First-principles data

MgSi (Cmcm) was studied in DFT-r2SCAN, where its K_0 equals 68 GPa. Within r²SCAN+rVV10 shifted to the HSE06 gap, BiAlBr₆ (bismuth aluminum bromide) (P-1, triclinic) is found to have a refractive index at 589 nm at 41° to the c axis of 2.11, a 589 nm refractive index along an indicatrix axis inclined at 48° to b of 2.14 and an index of refraction at 33° to the a-axis for a wavelength of 589 nm of 2.16.